{"compound": "Gd3YIr6Ga2", "space_group": "R3m", "method": "r2SCAN meta-GGA", "remark": "another spin order may be lower", "magnetic moment [μB per formula unit]": 21.37}
{"compound": "magnesium iron chromium oxide (Mg3FeCr8O16)", "space_group": "Cm, monoclinic", "method": "r2SCAN meta-GGA", "remark": "another spin order may be lower", "magnetic moment [μB per formula unit]": 4.00}
{"compound": "lithium magnesium aluminum oxide (Li9Mg6AlO12)", "space_group": "P2/m, monoclinic", "method": "r2SCAN meta-GGA", "magnetic moment [μB per formula unit]": 0.00}
{"compound": "strontium copper scandium telluride (SrCuScTe3)", "space_group": "Cmcm, orthorhombic", "method": "r2SCAN meta-GGA", "magnetic moment [μB per formula unit]": 0.00}